Simulation summary

MgNiIn (Pnma)
functional: r2SCAN
spectral reflectance R(λ) at 450 nm: 44 %
spectral reflectance R(λ) at 550 nm: 50 %
spectral reflectance R(λ) at 633 nm: 60 %
spectral reflectance R(λ) at 650 nm: 61 %

La3InGe2 (#71)
functional: r2SCAN
interband ε2 at 3 eV: 12
interband ε2 at 5 eV: 8.4

ordered KZr0.5Ti0.5O3 (#10), 2/2 SL
functional: LDA
remark: doubtful: it includes the strain energy of another functional's geometry
formation energy from the elements: -2.7 eV/atom

NbCoIr2 (Cmcm)
functional: r2SCAN
Co-site μ_spin magnitude (incl. SOC): 1.41 μ_B

Bi2S3 (R-3m), holes
functional: r2SCAN + spin-orbit coupling
remark: The undoped crystal's own electrons and holes change the coefficient by 10 μV/K or more up to 10¹⁹ per cm³ at 600 K and up to 10²⁰ at 900 K, and the second set's often at heavier doping and lower temperature too. Those values, of which some even have their sign reversed, hang on the gap, and on giving electrons and holes the same relaxation time. r2SCAN usually makes a gap too narrow. HSE06 gives these bands a gap of 0.61 eV
thermopower at 900 K for a doping level of 1e+18 cm⁻³: -68 uV/K
thermopower at 900 K for a doping level of 1e+19 cm⁻³: 149 uV/K
thermopower at 900 K for a doping level of 1e+20 cm⁻³: 345 uV/K
thermopower at 900 K for a doping level of 1e+21 cm⁻³: 177 uV/K

SrCa2MgBr8 (#10)
functional: r2SCAN+rVV10
principal component of the electric field gradient at the strontium site: 3.07 ×10²¹ V/m²
asymmetry parameter η of the Sr EFG tensor: 0.65
abs(CQ) for Sr: 22.6 MHz
maximum strontium nuclear quadrupole resonance (NQR) frequency: 3.64 MHz
principal component of the electric field gradient at the calcium site: -0.47 ×10²¹ V/m²
asymmetry parameter η of the Ca EFG tensor: 0.73

Na2Ni(CN)4·3H2O (#2)
functional: r2SCAN+rVV10
effective mass of holes in the a direction: 1.3 m_e

Sc2VC3 (#55)
functional: r2SCAN
Re(ε) at 633 nm: 4.0
imaginary dielectric function ε2(633 nm): 12

Cs2SrHg2I6 (#12)
functional: r2SCAN+rVV10
formation energy from the elements: -1.2 eV/atom

Sr6BiSb2As (#14)
functional: r2SCAN+rVV10
C11: 47.5 GPa
C12: 25.0 GPa
C13: 17.4 GPa
C22: 64.2 GPa
C23: 19.9 GPa
C33: 36.7 GPa

Ti3Fe2Ag (#123)
functional: r2SCAN
wavelength of the reflectance dip: 430 nm
reflectance at the dip: 48 %

AgZrF6 (I4/m)
functional: HSE06
theoretical minimum direct band gap: 3.03 eV
mass per unit volume: 3.46 g/cm³
energy above the convex hull of competing phases: 11 meV/atom